Calculated properties

Task: estimate the HSE06 result for NbRuIrCo (Pmmm).
Answer: volume of the conventional unit cell (4 atoms) 54.18 Å³